DFT results

hexagonal WNa$_6$P$_4$ (space group P6$_3$mc, no. 186); HSE06+SOC; S$_a$ (undoped, 900 K): -138 μV/K; Seebeck tensor component S$_{cc}$ at 900 K without doping: -22 μV/K
orthorhombic Mo$_3$W$_2$Ta$_3$ (space group Immm, no. 71); HSE06; near-Fermi-level density of states (DOS, window half-width ≈ 0.2 eV): 0.399 states/eV per atom
amorphous SiC:H (31 at.% Si, 40 at.% C and 29 at.% H, 1.736 g/cc); r2SCAN+rVV10 (remark: a learned potential made the glass); tensile modulus: 84.701 GPa; mean bond distance: 1.883 angstrom; E$_{form}$: 0.096 eV atom⁻¹; P: -2.336 GPa
ZrRhSi3 (space group Cmmm); r²SCAN; electronic density of states at the Fermi level N(E$_F$): 0.29 per eV per atom
Bi2CrSbS6 (space group Pmn21); r2SCAN+rVV10; density: 5.52 g cm⁻³; energy above the convex hull of competing phases: 36 meV per atom; atomization energy per atom: 3.56 eV atom⁻¹
trigonal Au$_3$CsS$_2$ (space group P$\bar{3}$m1, no. 164); r2SCAN+SOC; S$_a$ (undoped, 900 K): -184 μV/K; Seebeck tensor component S$_{cc}$ at 900 K without doping: -607 μV/K
monoclinic PaCsGeO$_5$ (space group C2/c, no. 15); r²SCAN; V$_{zz}$(Cs): -10.9 ×10²¹ V/m²; Cs-site field-gradient asymmetry parameter: 0.94; abs(C$_Q$) for Cs: 0.901 MHz; highest-frequency Cs NQR line: 0.175 MHz; V$_{zz}$(Pa): 65.3 ×10²¹ V/m²; Pa-site field-gradient asymmetry parameter: 0.18
tetragonal AuPtBaAs$_2$ (space group P4/nmm, no. 129); r²SCAN; electronic density of states at the Fermi level N(E$_F$): 0.27 per eV per atom
hexagonal GaPdHf (space group P6$_3$/mmc, no. 194); r²SCAN; bulk resistivity times mean free path along the axis where the product is largest: 21.0 ×10⁻¹⁶ Ω m²
hexagonal Al$_6$TiSc (space group P$\bar{6}$m2, no. 187); r²SCAN; V$_{zz}$(Sc): 2.10 ×10²¹ V/m²; Sc-site field-gradient asymmetry parameter: 0.00; abs(C$_Q$) for Sc: 11.2 MHz; highest-frequency Sc NQR line: 2.40 MHz; V$_{zz}$(Ti): -1.00 ×10²¹ V/m²; Ti-site field-gradient asymmetry parameter: 0.00
monoclinic AuSb$_2$As (space group Cm, no. 8); r²SCAN; Bader volume averaged over Au sites: 24.0 Å³; Bader volume averaged over Sb sites: 24.7 Å³; Bader volume averaged over As sites: 22.9 Å³
tetragonal Pt$_7$MgSb$_2$ (space group I4/mmm, no. 139); r²SCAN; Bader volume averaged over Mg sites: 5.0 Å³; Bader volume averaged over Pt sites: 19.8 Å³; Bader volume averaged over Sb sites: 16.8 Å³
L12 HfPt3 (space group Pm-3m); GW (G0W0 from PBEsol); calculated electronic band gap: 0.00 eV
GaAl3N4 (space group Pmn21); r²SCAN; elastic constant C$_{11}$: 396 GPa; elastic constant C$_{12}$: 137 GPa; elastic constant C$_{13}$: 102 GPa; elastic constant C$_{22}$: 396 GPa; elastic constant C$_{23}$: 102 GPa; elastic constant C$_{33}$: 399 GPa
tetragonal Pb$_2$BaIF$_5$ (space group P4/nmm, no. 129); r²SCAN; clamped-ion dielectric permittivity ε(∞): 3.83; lattice contribution to the static dielectric constant: 18.7; RI: 1.96; Δn: 0.134; sub-gap reflectivity R: 0.105; high-frequency polarizability α$_∞$: 21.2 Å³ per formula unit
monoclinic C$_6$H$_{12}$ClNO$_2$ (space group P2$_1$, no. 4); r2SCAN+rVV10 shifted to the HSE06 gap; zero-frequency electronic refractive index: 1.60; clamped-ion dielectric permittivity ε(∞): 2.56; n(589 nm): 1.61; static electronic birefringence: 0.050; birefringence value (Δn) at λ = 589 nm: 0.052; Abbe's number: 64